First-principles data

* LiBi2NbO6 in R3, No. 146, ordered R3 structure with 40% unlike-atom pairs: DFT-LDA (remark: doubtful: it includes the strain energy of another functional's geometry) E − E(R3 order, 71% unlike pairs) 76.46 meV/atom